Simulation summary

| Formula | Space group | Theory | Result |
|---|---|---|---|
| chalcopyrite BeCN2 | I-42d | PBEsol | cell volume (16 atoms) 97.39 Å³; volume per atom 6.087 Å³ |
| Mg4Te3S | Pmm2 | r2SCAN | volume of the unit cell 244.9 Å³; number of formula units Z 1 |
| LaNiAs | P-6m2 | r2SCAN | cell volume (Z = 1) 61.71 Å³ |
| NaBeSnF7 | P21/c | r²SCAN+rVV10 | volume of the unit cell 540.4 Å³; number of formula units Z 4; volume per atom 13.51 Å³ |
| AlSBr | R3m | rev-vdW-DF2 | unit cell volume (hexagonal axes, Z = 3) 221.8 Å³ |
| V3Mo3Si2 | R32 | LAK | cell volume V (hexagonal axes, Z = 3) 337.3 Å³ |
| CaI2 | Pnma | PBEsol | cell volume V 482.2 Å³; number of formula units Z 4 |
| ScAuOSe | Cmme | HSE06 | unit cell volume (Z = 4) 274.0 Å³ |
| Hf2NbSi2Ge | Cmmm | HSE06 | volume of the conventional unit cell 206.5 Å³; number of atoms in the cell 12 |
| Hf3Nb5N8 | Amm2 | PET-MAD-S 1.6 (machine-learned potential) | volume of the unit cell 357.9 Å³; number of atoms in the cell 32 |
| chalcopyrite CuAlSe2 | I-42d | revPBE+D3 | unit cell volume 336.0 Å³; number of formula units Z 4 |
| RbLi2AsBr6 | R-3 | PET-OMAD-S (machine-learned potential) | cell volume V (hexagonal axes) 945.3 Å³; number of formula units Z 3 |
| ordered Hg0.5Zn0.5O | P3m1 | PBEsol | unit cell volume (4 atoms) 56.66 Å³ |
| PdIn2SnO6 | R3 | PBEsol | volume of the conventional unit cell (hexagonal axes, 30 atoms) 376.7 Å³ |
| LaY2 | P-6m2 | PET-OMAD-S (machine-learned potential) | cell volume 193.9 Å³; number of formula units Z 2 |
| Zn6SeTe5 | P3m1 | PBEsol | unit-cell volume (12 atoms) 324.1 Å³; volume per atom 27.01 Å³ |
| Bi2O2Te | Fmmm | PBE+D3 | volume of the conventional unit cell 417.1 Å³; number of atoms in the cell 20 |
| Y2CN2O2 | P-3m1 | optB88-vdW | cell volume (Z = 1) 98.54 Å³ |
| Ti3SeS2 | P-6m2 | PET-OMat-S (machine-learned potential) | cell volume (6 atoms) 94.18 Å³; volume per atom 15.70 Å³ |
| Ti3SeO5 | P31m | SevenNet-0+D3(BJ) (machine-learned potential) | unit cell volume 135.8 Å³; number of formula units Z 1 |
| Ta2HfC3 | I4/mmm | PET-OMat-S (machine-learned potential) | volume of the unit cell 139.3 Å³; number of formula units Z 2; volume per atom 11.61 Å³ |
| TiRhCuGa | F-43m | r2SCAN | cell volume V (16 atoms) 220.7 Å³; volume per atom 13.79 Å³ |
| HfHg | P4/mmm | r²SCAN+rVV10 | conventional cell volume (2 atoms) 40.76 Å³ |
| Y2Se3 | P-3m1 | MS0 | conventional cell volume 135.5 Å³; number of formula units Z 1 |